Calculated properties

LaCrO3 [R-3c] was studied in r2SCAN, where its cell volume (hexagonal axes, 30 atoms) equals 351.3 Å³. Pb2SnSiP4 [I-4] was studied in LDA (remark: doubtful: it relaxed to a cell whose proportions differ from the given one's by over 8%), where its cell volume (16 atoms) equals 374.5 Å³. WVS2Se2 [No. 156] was studied in PBE+D3(BJ), where its cell volume equals 109.1 Å³ and its number of formula units Z equals 1. Within r²SCAN+rVV10, Bi2IrO5 [No. 12] is found to have a cell volume of 465.0 Å³ and a number of formula units Z of 4. HfMoSn2S8 [No. 12] was studied in PBEsol, where its cell volume (Z = 2) equals 534.4 Å³. Ba2ZrTiO6 [P4mm] was studied in PBE, where its cell volume equals 142.1 Å³ and its number of formula units Z equals 1. zinc-blende CdS [No. 216] was studied in PBE, where its cell volume (8 atoms) equals 207.0 Å³ and its volume per atom equals 25.88 Å³. Fe2Co3Pt3Ni4 [No. 2] was studied in r2SCAN, where its cell volume (12 atoms) equals 146.8 Å³. RbK2F3 [No. 71] was studied in PBEsol, where its cell volume equals 250.3 Å³ and its number of formula units Z equals 2. HfTiAl4 [F-43m] was studied in PBEsol, where its cell volume equals 392.2 Å³ and its number of atoms in the cell equals 24. Sb [Pm-3m] was studied in PBE+SOC, where its cell volume equals 30.13 Å³ and its number of atoms in the cell equals 1. Within r2SCAN, CuGa3O6 [No. 148] is found to have a cell volume (hexagonal axes, Z = 24) of 2302 Å³. Within PBEsol, Mo2AsP [Pmm2] is found to have a cell volume of 179.8 Å³ and a number of formula units Z of 3. Ca3Ag3As2P [No. 189] was studied in PET-OMat-S+D3(BJ) (machine-learned potential), where its cell volume (9 atoms) equals 181.5 Å³. CoO2 [No. 60] was studied in r²SCAN+rVV10, where its cell volume (12 atoms) equals 99.60 Å³. LuMn2Al5 [No. 139] was studied in r2SCAN, where its cell volume equals 255.8 Å³ and its number of atoms in the cell equals 16.